Simulation summary

RbNaZnS2 (space group C2/c) | HSE06 | calculated least direct gap 3.52 eV | calculated band gap with spin-orbit coupling 3.52 eV
AuCl3 (space group P21/c) | optB88-vdW | calculated least direct gap 1.09 eV
LaNiSb (space group F-43m) | HSE06 | calculated least direct gap 1.45 eV | calculated band gap with spin-orbit coupling 0.61 eV
TlErIn2Br6 (space group R3) | HSE06 (remark: 4f levels left out) | calculated least direct gap 3.65 eV
Cr2OCl2 (space group Fddd) | HSE06 | calculated least direct gap 4.06 eV
K6Ag6BrF23 (space group Cm) | HSE06 | calculated least direct gap 2.27 eV | calculated band gap with spin-orbit coupling 2.13 eV
TbSnO3Cl (space group C2/m) | HSE06 (remark: 4f levels left out) | calculated least direct gap 4.97 eV
RbSb (space group P2_12_12_1) | HSE06 | calculated least direct gap 1.13 eV | calculated band gap with spin-orbit coupling 1.09 eV | calculated least direct gap with spin-orbit coupling 1.09 eV; vs expt.: band gap = 0.88 eV
Cs2CaSnF6 (space group Fm-3m) | HSE06 | calculated least direct gap 5.64 eV | calculated band gap with spin-orbit coupling 5.29 eV | calculated least direct gap with spin-orbit coupling 5.51 eV
GeSiHCl (space group P3m1) | HSE06 | calculated least direct gap 2.37 eV | calculated band gap with spin-orbit coupling 2.31 eV
Ca3PdAs2 (space group Pnma) | HSE06 | calculated least direct gap 0.68 eV | calculated band gap with spin-orbit coupling 0.68 eV
NaRuP2O7 (space group C2) | r2SCAN | calculated least direct gap 0.66 eV
CuHg2AlTe4 (space group I-42m) | HSE06 | calculated least direct gap 0.96 eV | calculated band gap with spin-orbit coupling 0.70 eV | density 6.65 g/cm³ | energy above competing phases 10 meV/atom
CdZn3Te4 (space group P-43m) | HSE06 | calculated least direct gap 2.04 eV | calculated band gap with spin-orbit coupling 1.74 eV | calculated least direct gap with spin-orbit coupling 1.74 eV
RbNa2GaI4 (space group P2/m) | HSE06 | calculated least direct gap 3.71 eV | calculated band gap with spin-orbit coupling 3.53 eV | calculated least direct gap with spin-orbit coupling 3.59 eV
Al2Si2O7 (space group Fdd2) | HSE06 | calculated least direct gap 7.01 eV | density 3.24 g/cm³ | energy above competing phases 61 meV/atom; vs expt.: Al2Si2O7 (metakaolinite): density = 2.6 g/cm³ (298 K)
MgGeP2 (magnesium germanium phosphide) (space group Pna2_1) | r2SCAN | calculated least direct gap 1.92 eV; vs expt.: MgGeP2 (sphalerite, F-43m): band gap = 2.0 eV
Sc2Ti2O7 (space group Fd-3m) | HSE06 | calculated least direct gap 3.98 eV
K2SnCl6 (space group P21/c) | HSE06 | calculated least direct gap 4.13 eV | calculated band gap with spin-orbit coupling 4.12 eV | calculated least direct gap with spin-orbit coupling 4.12 eV
Sn3Ge5Si2O20 (space group P2) | HSE06 | calculated least direct gap 3.91 eV
AgNiAuO4 (space group P2/m) | HSE06 | calculated least direct gap 1.18 eV
TlSnAsF6 (space group P3) | HSE06 | calculated least direct gap 4.39 eV | calculated band gap with spin-orbit coupling 4.10 eV | calculated least direct gap with spin-orbit coupling 4.15 eV
RbKGa2Cl8 (space group R-3) | HSE06 | calculated least direct gap 6.15 eV | calculated band gap with spin-orbit coupling 6.12 eV
Tl3Mn2GeCl9 (space group P-3m1) | HSE06 | calculated least direct gap 3.86 eV | calculated band gap with spin-orbit coupling 3.37 eV